Computed values

BaInPd (C2/m) by DFT (r2SCAN) => size of the Pd NMR quadrupolar coupling C_Q 188 MHz, Pd NQR frequency ν_NQR (highest line) 56.1 MHz, indium electric field gradient (V_zz) 8.77 ×10²¹ V/m², EFG asymmetry parameter η at the In site 0.54, size of the In NMR quadrupolar coupling C_Q 164 MHz, In NQR frequency ν_NQR (highest line) 26.6 MHz
Cu2InPd6 (C2/m) by DFT (r2SCAN) => size of the In NMR quadrupolar coupling C_Q 102 MHz, In NQR frequency ν_NQR (highest line) 17.0 MHz
Hf3N8Sc3Ta (R-3m) by DFT (r2SCAN) => size of the Hf NMR quadrupolar coupling C_Q 343 MHz, Hf NQR frequency ν_NQR (highest line) 68.8 MHz, tantalum electric field gradient (V_zz) 0.65 ×10²¹ V/m², EFG asymmetry parameter η at the Ta site 0.00, size of the Ta NMR quadrupolar coupling C_Q 49.8 MHz, Ta NQR frequency ν_NQR (highest line) 10.7 MHz
Ag2RhBr6 (P-31m) by r²SCAN+rVV10 => size of the Br NMR quadrupolar coupling C_Q 216 MHz, Br NQR frequency ν_NQR (highest line) 108 MHz
CuMgScZr (P4mm) by DFT (r2SCAN) => size of the Mg NMR quadrupolar coupling C_Q 3.49 MHz, Mg NQR frequency ν_NQR (highest line) 1.05 MHz, zirconium electric field gradient (V_zz) -1.80 ×10²¹ V/m², EFG asymmetry parameter η at the Zr site 0.00, size of the Zr NMR quadrupolar coupling C_Q 7.65 MHz, Zr NQR frequency ν_NQR (highest line) 2.29 MHz
GaGe2Sr (P-3m1) by DFT (r2SCAN) => size of the Ga NMR quadrupolar coupling C_Q 13.8 MHz, Ga NQR frequency ν_NQR (highest line) 6.88 MHz
Cs3BiO3 (P213) by r²SCAN+rVV10 => size of the O NMR quadrupolar coupling C_Q 5.46 MHz, O NQR frequency ν_NQR (highest line) 1.63 MHz
LiNiO4Pt (Imma) by r²SCAN+U => size of the Ni NMR quadrupolar coupling C_Q 19.4 MHz, Ni NQR frequency ν_NQR (highest line) 9.89 MHz
TiNbTe4 (C2/m) by r²SCAN+rVV10 => size of the Nb NMR quadrupolar coupling C_Q 54.9 MHz, Nb NQR frequency ν_NQR (highest line) 9.13 MHz